| crystal | space group | theory | refractive index at long wavelengths | electronic permittivity | refractive index at 589 nm | birefringence at long wavelengths | birefringence at 589 nm | Abbe number |
|---|---|---|---|---|---|---|---|---|
| Rb2Mg3F8 | C2/m | r²SCAN shifted to the HSE06 gap | 1.37 | 1.87 | 1.37 | 0.003 | 0.003 | 110 |